1. VKTe3 (C2221): MACE-MPA-0 (machine-learned potential) conventional cell volume (20 atoms) 651.5 Å³, volume per atom 32.57 Å³
2. RbCs3Te2Cl8Br4 (P-4m2): r2SCAN conventional cell volume 611.7 Å³, number of formula units Z 1
3. Ga2GeTe (I-42d): PBEsol+D3 conventional cell volume (Z = 4) 414.8 Å³
4. AgCu4In3 (P3m1): PBEsol conventional cell volume (8 atoms) 134.1 Å³
5. Ru2NiCu5 (C2/m): r2SCAN conventional cell volume (16 atoms) 194.0 Å³
6. Cu2PtMn (P4/mmm): r2SCAN conventional cell volume 53.05 Å³, number of atoms in the cell 4
7. Pd6Co2FeMn (P21/m): SevenNet-l3i5 (machine-learned potential) conventional cell volume (20 atoms) 282.0 Å³, volume per atom 14.10 Å³
8. ScZr2Nb (P4/mmm): r2SCAN conventional cell volume 88.88 Å³, number of atoms in the cell 4
9. Cu2InLaO4 (P-3m1): r2SCAN conventional cell volume (Z = 1) 128.5 Å³
10. Li2MgCdP2 (P-4m2): PBEsol conventional cell volume 108.2 Å³, number of formula units Z 1, volume per atom 18.03 Å³
11. LuLi5S4 (P-42m): r2SCAN conventional cell volume (Z = 1) 190.9 Å³
12. SrCo2Ge2 (I4/mmm): PBE conventional cell volume 177.6 Å³, number of atoms in the cell 10
13. Te4S5 (C2): r2SCAN+rVV10 conventional cell volume 505.3 Å³, number of formula units Z 2
14. TaSc2FeS6 (P312): r2SCAN+rVV10 conventional cell volume 194.7 Å³, number of atoms in the cell 10, volume per atom 19.47 Å³
15. PtTa8 (I4/mmm): PBEsol conventional cell volume (18 atoms) 310.9 Å³, volume per atom 17.27 Å³
16. Sc3PbB (Pm-3m): r2SCAN+rVV10 conventional cell volume (Z = 1) 101.0 Å³, volume per atom 20.19 Å³
17. antifluorite Na2Te: PET-OMAD-S (machine-learned potential) conventional cell volume (Z = 4) 381.6 Å³, volume per atom 31.80 Å³
18. ZnLa2PbO6 (R-3): r2SCAN conventional cell volume (hexagonal axes) 412.3 Å³, number of formula units Z 3
19. Sn4Cu3Au (Pmma): vdW-DF-cx conventional cell volume (Z = 2) 320.8 Å³
20. Cd2Hg2S3Se (Pm): HSE06 conventional cell volume 212.9 Å³, number of formula units Z 1, volume per atom 26.61 Å³
21. ZnCdPN3 (P21): HSEsol conventional cell volume 134.8 Å³, number of atoms in the cell 12
22. WNbO4 (P-6m2): PBE+D3(BJ) conventional cell volume (Z = 1) 71.25 Å³
23. RuNb3CN2 (Imm2): HISS conventional cell volume 159.5 Å³, number of atoms in the cell 14
24. ScIn (P4/mmm): SCAN conventional cell volume 44.06 Å³, number of formula units Z 1, volume per atom 22.03 Å³
25. zinc-blende GaSb (F-43m): PET-OMat (a learned potential that was trained on PBE), at its own relaxed structure and not DFT's conventional cell volume 240.1 Å³, number of formula units Z 4
26. IrRb3F8 (P63mc): r2SCAN conventional cell volume 413.0 Å³, number of formula units Z 2
27. Nb3Se (Pm-3n): LDA conventional cell volume (8 atoms) 129.6 Å³
28. BiTaNa2O6 (R3): r2SCAN conventional cell volume (hexagonal axes) 371.5 Å³, number of formula units Z 3
29. GaCd2Cu3 (R-3m): r2SCAN conventional cell volume (hexagonal axes) 266.8 Å³, number of formula units Z 3
30. VO (Fm-3m): PBE+U conventional cell volume 83.36 Å³, number of atoms in the cell 8, volume per atom 10.42 Å³
31. Cu2TaO4 (P4122): r2SCAN conventional cell volume (Z = 4) 320.0 Å³, volume per atom 11.43 Å³
32. Ti3MoAlCo (Amm2): PET-OMat-S (machine-learned potential) conventional cell volume (24 atoms) 362.9 Å³